Computed values

Formula	Space group	Method	Onset of direct absorption at 1 per μm [eV]	Calculated onset above band gap [eV]	Onset of direct absorption at 10 per μm [eV]	Direct absorption at 589 nm [per μm]	Efficiency of an ideal solar cell 0.5 μm thick by direct absorption [%]
TlP₃O₉	Cc, monoclinic	r2SCAN shifted to the HSE06 gap	4.99	0.19	5.44	0.00	0.0
Ba3NiNb2O9	P-3m1	r2SCAN+U shifted to the HSE06 gap	4.61	0.29	4.84	0.00	0.0